r2SCAN gives wurtz-stannite Ag2MnSnS4 a ΔE to next VB (same spin) of 0.00 eV.

r2SCAN+U predicts that Na2MnSiO4 (space group Pc, #7) has a ΔE to next VB (same spin) of 0.00 eV.

r2SCAN+U predicts that Ni2(O3)(SO4) (space group Pmn21, #31) has a ΔE to next VB (same spin) of 0.00 eV.

r2SCAN predicts that Cm(CN2)Cl (space group P21/m) has a ΔE to next VB (same spin) of 0.02 eV.

r2SCAN+U gives BiCrO3 (space group P21/c, #14) a ΔE to next VB (same spin) of 0.29 eV.

r2SCAN+U gives Ca5FeSi6O18 (space group P-1, #2) a ΔE to next VB (same spin) of 1.94 eV and an absolute energy difference between the majority- and minority-spin VBMs of 1.24 eV.

r2SCAN+rVV10 predicts that CsAgInBr6 (space group C2, #5) has a ΔE to next VB (same spin) of 0.24 eV.

r2SCAN+U+rVV10 gives Rb2MnSnCl6 (space group Fm-3m, #225) a ΔE to next VB (same spin) of 0.40 eV.

r2SCAN+rVV10 gives NdTbBr5 (space group P21/m, #11) a ΔE to next VB (same spin) of 0.00 eV.

r2SCAN+U gives NiSbO(PO4)2 (space group Pnma, #62) a ΔE to next VB (same spin) of 0.00 eV.

r2SCAN gives Na2Cu3(SeO3)4·4H2O (space group P21/c, #14) a ΔE to next VB (same spin) of 0.00 eV.

r2SCAN predicts that AgVSe2 (space group Pbcm, #57) has a ΔE to next VB (same spin) of 0.00 eV.